Compound	Symmetry	Case	Method	Remark	Result
glassy Hf0.51Y0.28Al0.21O0.753N0.668	-	-	r2SCAN+rVV10	a learned potential made the glass	electronic contribution to the dielectric constant 5.19; zero-frequency dielectric constant 20.5
SrZn2GaAl	No. 44	-	r²SCAN	-	Fermi-level DOS projected onto Sr 4d orbitals (per eV per Sr atom) 0.41; Fermi-level DOS projected onto Zn 3d orbitals (per eV per Zn atom) 0.009; Fermi-level DOS projected onto Ga 4s orbitals (per eV per Ga atom) 0.025; Fermi-level DOS projected onto Ga 4p orbitals (per eV per Ga atom) 0.41; Fermi-level DOS projected onto Al 3p orbitals (per eV per Al atom) 0.28
In4AsP3	P-43m	-	r2SCAN+rVV10 and r2SCAN	signs depend on the cell's orientation	piezoelectric coefficient d14 -0.2 pC/N
Ta3NbV2N6	P-6	-	SCAN+rVV10	-	mean atomic volume 10.6 Å3/atom
Sc8CoZn3	No. 186	-	r²SCAN	-	reflectivity at 450 nm 51 %; reflectivity at 550 nm 49 %; reflectivity at 633 nm 53 %; reflectivity at 650 nm 53 %
Zr2Ti2GeSi	No. 99	(001) in-plane biaxial strain of +2%	PET-OMat-S (machine-learned potential)	without LO-TO splitting	ω_max(Γ) 323 cm⁻¹
D019 Fe3Ga (10-10) surface	No. 194	FeGa termination above 2 Fe	r²SCAN	-	shift of the outer Fe atoms toward the vacuum, relative to the slab midplane -0.11 Å; shift of the outer Ga atoms toward the vacuum, relative to the slab midplane 0.07 Å
PdO2	No. 166	-	r2SCAN+rVV10	-	electron affinity EEA of the free-standing monolayer 6.15 eV; vertical distance between the top and bottom atoms of a layer 1.96 Å; layer strain upon isolation from the bulk -0.4 %; stacking period per layer in the parent crystal 4.25 Å; nearest atom-pair distance across the interlayer gap 2.91 Å